| crystal | space group | method | unit-cell volume (24 atoms) [Å³] |
|---|---|---|---|
| Sn2SSe3 | C2/m | PBE+D3(BJ) | 596.3 |